At the PET-MAD-S 1.6 (machine-learned potential) level, rhombohedral Au6AsPS6 (R3) shows a volume of the conventional unit cell (hexagonal axes) of 926.4 Å³ and a number of formula units Z of 3. At the r²SCAN level, trigonal Sr2SF2 (P-3m1) shows a volume of the conventional unit cell (5 atoms) of 103.4 Å³ and a volume per atom of 20.68 Å³. According to HSE06, MoPt2Au2 (P-3m1) has a volume of the conventional unit cell (Z = 1) of 80.39 Å³. According to PBEsol, tetragonal Co3Pt5 (P4/mmm) has a volume of the conventional unit cell of 108.0 Å³, a number of formula units Z of 1 and a volume per atom of 13.49 Å³. According to r²SCAN, rhombohedral Ba3Ca3BiSb2H3 (R32) has a volume of the conventional unit cell (hexagonal axes, 36 atoms) of 1041 Å³. At the r²SCAN level, rhombohedral Rb2Ba(CO3)2 (R-3m) shows a volume of the conventional unit cell (hexagonal axes, 33 atoms) of 568.9 Å³. According to PET-OMAD-S (machine-learned potential), trigonal Ga2PAs (P3m1) has a volume of the conventional unit cell of 85.43 Å³, a number of formula units Z of 1 and a volume per atom of 21.36 Å³. According to r²SCAN, rhombohedral LaY (R3m) has a volume of the conventional unit cell (hexagonal axes, Z = 9) of 633.6 Å³. According to r2SCAN+D4, Ag4In (I4/m) has a volume of the conventional unit cell (10 atoms) of 178.7 Å³ and a volume per atom of 17.87 Å³. According to r²SCAN, BiGaO3 (Amm2) has a volume of the conventional unit cell of 137.6 Å³ and a number of atoms in the cell of 10. According to PET-OMat-S (machine-learned potential), InGaPSb (R3m) has a volume of the conventional unit cell (hexagonal axes, 12 atoms) of 337.7 Å³. According to HSE06, tetragonal TiNbAs (P4/nmm) has a volume of the conventional unit cell of 97.14 Å³, a number of formula units Z of 2 and a volume per atom of 16.19 Å³. According to vdW-DF3-opt2, tetragonal Be2SSe (P-4m2) has a volume of the conventional unit cell (4 atoms) of 62.73 Å³ and a volume per atom of 15.68 Å³. According to r2SCAN+rVV10, orthorhombic HfBeB (Pmmm) has a volume of the conventional unit cell of 67.32 Å³ and a number of formula units Z of 2. According to PBE, orthorhombic tantalum(IV) selenide (Pnnm) has a volume of the conventional unit cell (6 atoms) of 135.7 Å³ and a volume per atom of 22.62 Å³. At the EAM (force field) level, tetragonal Co2Pt4AuCu (P4mm) shows a volume of the conventional unit cell (8 atoms) of 109.3 Å³ and a volume per atom of 13.66 Å³.